DFT results

r²SCAN+rVV10, harmonic, at constant volume predicts that tetragonal Ba2HgTe2 (space group P4/nmm) has a harmonic heat capacity at 298 K by r2SCAN of 123.5 J/(mol K).
r2SCAN predicts that tetragonal BiLa5Si2 (space group I4/mcm) has an energy above hull of 16 meV/atom, a cohesive energy of 4.70 eV/atom, a states at Fermi level of 0.67 per eV per atom, an unenhanced Sommerfeld coefficient of 12.56 mJ/(mol K²), a density of 6.44 g/cm³ and a formation energy with spin-orbit coupling of -0.776 eV/atom.
r2SCAN predicts that orthorhombic CaY5 (space group Amm2) has an energy above hull of 44 meV/atom, a cohesive energy of 3.74 eV/atom, a states at Fermi level of 0.82 per eV per atom, an unenhanced Sommerfeld coefficient of 11.58 mJ/(mol K²) and a density of 3.89 g/cm³.
r²SCAN+rVV10 gives amorphous silicon-carbon-nitrogen (33 at.% Si, 50 at.% C and 17 at.% N, density 2.460 g/cm³) (remark: a learned potential made the glass) a vibrational entropy at 300 K of 1.20 k_B per atom and a zero-point energy of 116 meV/atom.
r²SCAN+rVV10 predicts that monoclinic BiIn2SbTe4 (space group P2/m) has an isochoric heat capacity (50 K) of 135.2 J/(mol K), an isochoric heat capacity (100 K) of 179.2 J/(mol K), an isochoric heat capacity (200 K) of 194.4 J/(mol K), an isochoric heat capacity (298 K) of 196.8 J/(mol K), an isochoric heat capacity (600 K) of 199.2 J/(mol K) and an isochoric heat capacity (1000 K) of 199.2 J/(mol K).
r2SCAN gives orthorhombic Al3MgPt (space group Pnma) an energy above hull of 73 meV/atom, a cohesive energy of 4.19 eV/atom, a states at Fermi level of 0.25 per eV per atom, an unenhanced Sommerfeld coefficient of 2.95 mJ/(mol K²), a density of 5.63 g/cm³ and a formation energy with spin-orbit coupling of -0.549 eV/atom.
r²SCAN+U gives triclinic FeO6Sc2Sn (space group P1) an isochoric heat capacity (50 K) of 20 J/(mol K), an isochoric heat capacity (100 K) of 69 J/(mol K), an isochoric heat capacity (200 K) of 151 J/(mol K), an isochoric heat capacity (298 K) of 193 J/(mol K), an isochoric heat capacity (600 K) of 233 J/(mol K) and an isochoric heat capacity (1000 K) of 243 J/(mol K).
r²SCAN+rVV10 gives TlAlS2 (space group C2/c) an isochoric heat capacity (50 K) of 36.4 J/(mol K), an isochoric heat capacity (100 K) of 56.4 J/(mol K), an isochoric heat capacity (200 K) of 79.2 J/(mol K), an isochoric heat capacity (298 K) of 88.4 J/(mol K), an isochoric heat capacity (600 K) of 96.8 J/(mol K) and an isochoric heat capacity (1000 K) of 98.8 J/(mol K).